Formula, Symmetry, Functional, Result
Zr3Si3N8, R3, PET-OMat-S (machine-learned potential), "conventional cell volume (hexagonal axes, 42 atoms) 505.9 Å³"
α-quartz silicon dioxide, P3_221, PBE, conventional cell volume 120.2 Å³; number of atoms in the cell 9; volume per atom 13.36 Å³
Nb4PtSiSb2, I4/mcm, r²SCAN, conventional cell volume 568.6 Å³; number of atoms in the cell 32; volume per atom 17.77 Å³
Hf2ZrTa3Cu2, I4mm, r2SCAN+SOC, conventional cell volume (16 atoms) 289.9 Å³
Tl6SI4, P4/mnc, r2SCAN+rVV10, conventional cell volume 802.1 Å³; number of atoms in the cell 22
Sc4CoNi2Pt, R-3m, r²SCAN, "conventional cell volume (hexagonal axes, Z = 3) 389.8 Å³; volume per atom 16.24 Å³"
SnPbSe2, P4/mmm, AM05, conventional cell volume (4 atoms) 110.5 Å³; volume per atom 27.62 Å³
AgCuTl2S4, I-42m, SG4, conventional cell volume (16 atoms) 371.5 Å³